Simulation summary

With HSE06 with spin-orbit coupling where it matters, at 300 K, we obtain for AgTmS2 in I4_1md, No. 109 (remark: without spin-orbit coupling) a hole density-of-states effective mass (HSE06) of 1.88 mₑ.